Computed values

intermetallic SrPd3In2 [No. 191] (element: Pd) was studied in r²SCAN, initial state alone, where its mean Pd 3d5/2 core-electron binding energy (CEBE) neglecting final-state effects equals 335.55 eV and its range of initial-state Pd 3d5/2 binding energies across sites equals 0.00 eV.